YNi2In in P63/mmc
functional: r²SCAN
unit cell volume: 140.9 Å³
number of atoms in the cell: 8

LiBaB9O15 in R3c
functional: r²SCAN
cell volume V (hexagonal axes): 1789 Å³
number of formula units Z: 6
volume per atom: 11.47 Å³

Pd2Si in P63/mmc
functional: PET-OMat-S (machine-learned potential)
unit cell volume (6 atoms): 86.52 Å³

cubic Cs4GeSi3 in P-43n
functional: r²SCAN
unit cell volume: 2543 Å³
number of formula units Z: 8

rhombohedral Ge13Si in R3m
functional: r²SCAN
cell volume V (hexagonal axes, Z = 3): 949.6 Å³
volume per atom: 22.61 Å³

wurtzite GaN in P63mc
functional: PET-OMAD-S (machine-learned potential)
volume of the conventional unit cell: 45.52 Å³
number of atoms in the cell: 4

rhombohedral Ti2Pt2GeSn in R3m
functional: PET-MAD-S 1.6 (machine-learned potential)
unit-cell volume (hexagonal axes): 336.5 Å³
number of formula units Z: 3

rhombohedral hafnium disulfide in R-3m
functional: vdW-DF-C09
cell volume (hexagonal axes, 9 atoms): 197.1 Å³

orthorhombic titanium monosilicide in Cmmm
functional: GGA-PBE
unit cell volume (4 atoms): 58.23 Å³

AuSbAs in P3m1
functional: r²SCAN
unit cell volume (3 atoms): 66.02 Å³

perovskite AlTi3C
functional: r²SCAN
cell volume V: 72.35 Å³
number of atoms in the cell: 5

monoclinic TaHfZr2C2N2 in C2/m
functional: r²SCAN
unit cell volume (32 atoms): 383.2 Å³

rhombohedral TlCaSCl in R3m
functional: r2SCAN+rVV10
unit cell volume (hexagonal axes, Z = 3): 330.3 Å³

hexagonal TiLaGe3 in P6_3/mmc
functional: r²SCAN
unit-cell volume: 204.3 Å³
number of formula units Z: 2

tetragonal FeV4S4 in I4/m
functional: MACE-MPA-0 (machine-learned potential)
unit cell volume: 247.3 Å³
number of formula units Z: 2

monoclinic ZnSnO2 in Cm
functional: rev-vdW-DF2
cell volume (Z = 4): 234.2 Å³

Ta7Ir in I4/mmm
functional: SevenNet-0 (machine-learned potential)
cell volume V (16 atoms): 282.1 Å³

monoclinic Y2LuLaO6 in Pm
functional: r²SCAN
cell volume: 140.7 Å³
number of atoms in the cell: 10

monoclinic Sn2Cr3Mn3O16 in Cm
functional: r2SCAN+U
volume of the unit cell: 534.7 Å³
number of formula units Z: 2

tetragonal Ga4Rh5Zr in P4/mmm
functional: r²SCAN
cell volume (10 atoms): 143.0 Å³
volume per atom: 14.30 Å³

trigonal Mo2ZnMgN4 in P-3m1
functional: r²SCAN
unit cell volume: 77.68 Å³
number of atoms in the cell: 8

hexagonal Ir6MoLi in P-6m2
functional: r²SCAN
volume of the conventional unit cell: 111.9 Å³
number of atoms in the cell: 8

rhombohedral K2O6BrCl in R3m
functional: GGA-PBEsol
volume of the conventional unit cell (hexagonal axes): 496.5 Å³
number of formula units Z: 3

rock-salt zirconium monoxide in Fm-3m
functional: PET-OMat-S (machine-learned potential)
cell volume V: 97.59 Å³
number of atoms in the cell: 8
volume per atom: 12.20 Å³